First-principles data

Within DFT-r2SCAN, ruthenium-99 Mössbauer spectra of Sc3Ru3Ge2As (P-62m, No. 189) is found to have a Ru isomer shift relative to Ru metal of -0.44 mm/s, a Ru quadrupole coupling constant of 0.64 mm/s, an EFG tensor eigenvalue Vzz for Ru of 8.23 ×10²¹ V/m² and an EFG asymmetry parameter η at the Ru site of 0.57.
Within DFT-r2SCAN, ruthenium-99 Mössbauer spectra of La2RuB10 (Pbam, No. 55) is found to have a Ru isomer shift relative to Ru metal of -0.05 mm/s, a Ru quadrupole coupling constant of -0.34 mm/s, an EFG tensor eigenvalue Vzz for Ru of -4.37 ×10²¹ V/m² and an EFG asymmetry parameter η at the Ru site of 0.32.
Within DFT-r2SCAN, the 99Ru Mössbauer spectrum of Sc3RuPd2Ge3 (Amm2) is found to have a Ru isomer shift relative to Ru metal of -0.39 mm/s, a Ru quadrupole coupling constant of -0.23 mm/s, an EFG tensor eigenvalue Vzz for Ru of -2.99 ×10²¹ V/m² and an EFG asymmetry parameter η at the Ru site of 0.90.
Within DFT-r2SCAN, the 99Ru Mössbauer spectrum of Ba2GaRuO6 (Fm-3m) is found to have a Ru isomer shift relative to Ru metal of -0.06 mm/s, a Ru quadrupole coupling constant of 0.00 mm/s, an EFG tensor eigenvalue Vzz for Ru of -0.039 ×10²¹ V/m² and an EFG asymmetry parameter η at the Ru site of 0.00.
Within DFT-r2SCAN, ruthenium-99 Mössbauer spectra of LaRuGeN (P4/nmm, No. 129) is found to have a Ru isomer shift relative to Ru metal of -0.36 mm/s, a Ru quadrupole coupling constant of 0.63 mm/s, an EFG tensor eigenvalue Vzz for Ru of 8.09 ×10²¹ V/m² and an EFG asymmetry parameter η at the Ru site of 0.00.
Ruthenium-99 Mössbauer spectra of La6Ru2PtCl3 (C2/m, No. 12) was studied in r2SCAN+rVV10, where its Ru isomer shift relative to Ru metal equals 0.56 mm/s, its Ru quadrupole coupling constant equals -0.52 mm/s, its EFG tensor eigenvalue Vzz for Ru equals -6.72 ×10²¹ V/m² and its EFG asymmetry parameter η at the Ru site equals 0.01.
Ruthenium-99 Mössbauer spectra of ScZrRuRh (P4mm, No. 99) was studied in DFT-r2SCAN, where its Ru isomer shift relative to Ru metal equals -0.06 mm/s, its Ru quadrupole coupling constant equals 0.11 mm/s, its EFG tensor eigenvalue Vzz for Ru equals 1.43 ×10²¹ V/m² and its EFG asymmetry parameter η at the Ru site equals 0.00.
Ruthenium-99 Mössbauer spectra of VRuB2 (Pmc21, No. 26) was studied in DFT-r2SCAN, where its Ru isomer shift relative to Ru metal equals -0.29 mm/s, its Ru quadrupole coupling constant equals 0.50 mm/s, its EFG tensor eigenvalue Vzz for Ru equals 6.50 ×10²¹ V/m² and its EFG asymmetry parameter η at the Ru site equals 0.90.
Within DFT-r2SCAN, ruthenium-99 Mössbauer spectra of La3RuAg2 (P2/m, No. 10) is found to have a Ru isomer shift relative to Ru metal of 0.08 mm/s, a Ru quadrupole coupling constant of -0.23 mm/s, an EFG tensor eigenvalue Vzz for Ru of -2.96 ×10²¹ V/m² and an EFG asymmetry parameter η at the Ru site of 0.44.
Within DFT-r2SCAN, ruthenium-99 Mössbauer spectra of Y5RuGe2 (Pnma, No. 62) is found to have a Ru isomer shift relative to Ru metal of 0.36 mm/s, a Ru quadrupole coupling constant of 1.03 mm/s, an EFG tensor eigenvalue Vzz for Ru of 13.3 ×10²¹ V/m² and an EFG asymmetry parameter η at the Ru site of 0.25.
The 99Ru Mössbauer spectrum of La12RuIr6 (R-3) was studied in DFT-r2SCAN, where its Ru isomer shift relative to Ru metal equals 0.41 mm/s, its Ru quadrupole coupling constant equals -0.44 mm/s, its EFG tensor eigenvalue Vzz for Ru equals -5.66 ×10²¹ V/m² and its EFG asymmetry parameter η at the Ru site equals 0.00.
Within DFT-r2SCAN, ruthenium-99 Mössbauer spectra of Sr2PtRuO6 (C2/m, No. 12) is found to have a Ru isomer shift relative to Ru metal of 0.03 mm/s, a Ru quadrupole coupling constant of -1.21 mm/s, an EFG tensor eigenvalue Vzz for Ru of -15.6 ×10²¹ V/m² and an EFG asymmetry parameter η at the Ru site of 0.14.
Ruthenium-99 Mössbauer spectra of HfTiRu2 (P4/mmm, No. 123) was studied in DFT-r2SCAN, where its Ru isomer shift relative to Ru metal equals -0.04 mm/s, its Ru quadrupole coupling constant equals 0.01 mm/s, its EFG tensor eigenvalue Vzz for Ru equals 0.129 ×10²¹ V/m² and its EFG asymmetry parameter η at the Ru site equals 0.00.
The 99Ru Mössbauer spectrum of Y3RuPt2 (P4/mmm) was studied in DFT-r2SCAN, where its Ru isomer shift relative to Ru metal equals -0.15 mm/s, its Ru quadrupole coupling constant equals 0.29 mm/s, its EFG tensor eigenvalue Vzz for Ru equals 3.79 ×10²¹ V/m² and its EFG asymmetry parameter η at the Ru site equals 0.00.
The 99Ru Mössbauer spectrum of NbV2Ru (P4/mmm) was studied in DFT-r2SCAN, where its Ru isomer shift relative to Ru metal equals 0.12 mm/s, its Ru quadrupole coupling constant equals 0.56 mm/s, its EFG tensor eigenvalue Vzz for Ru equals 7.27 ×10²¹ V/m² and its EFG asymmetry parameter η at the Ru site equals 0.00.
Within DFT-r2SCAN, ruthenium-99 Mössbauer spectra of SrAlRuO6 (P312, No. 149) is found to have a Ru isomer shift relative to Ru metal of 0.56 mm/s, a Ru quadrupole coupling constant of -1.18 mm/s, an EFG tensor eigenvalue Vzz for Ru of -15.2 ×10²¹ V/m² and an EFG asymmetry parameter η at the Ru site of 0.00.